DFT results

Within r2SCAN, Mg2PdIn (P4/mmm) is found to have a reflectance at a wavelength of 450 nm of 66 %, a reflectance at a wavelength of 550 nm of 79 %, a reflectance at a wavelength of 633 nm of 82 % and a reflectance at a wavelength of 650 nm of 83 %.
Within r2SCAN+rVV10, BaSr2AsN (P4/mmm) is found to have a reflectance at a wavelength of 450 nm of 31 %, a reflectance at a wavelength of 550 nm of 30 %, a reflectance at a wavelength of 633 nm of 30 % and a reflectance at a wavelength of 650 nm of 30 %.
Within r2SCAN+rVV10, the barium gallium oxide Ba12Ga3O4 (Im-3) is found to have a reflectance at a wavelength of 450 nm of 42 %, a reflectance at a wavelength of 550 nm of 39 %, a reflectance at a wavelength of 633 nm of 39 % and a reflectance at a wavelength of 650 nm of 40 %.
Within r2SCAN, intermetallic RhPdAl2 (P4/mmm) is found to have a reflectance at a wavelength of 450 nm of 31 %, a reflectance at a wavelength of 550 nm of 47 %, a reflectance at a wavelength of 633 nm of 55 % and a reflectance at a wavelength of 650 nm of 57 %.